Simulation summary

Calculations on HfSn$_{3}$S$_{8}$ in C2/m, #12 with r²SCAN+D3(BJ) yield a cell volume (24 atoms) of 549.7 Å³.

Calculations on NaSCN·2H$_{2}$O in P-1, #2 with r²SCAN+rVV10 yield a cell volume of 488.8 Å³, a number of atoms in the cell of 40 and a volume per atom of 12.22 Å³.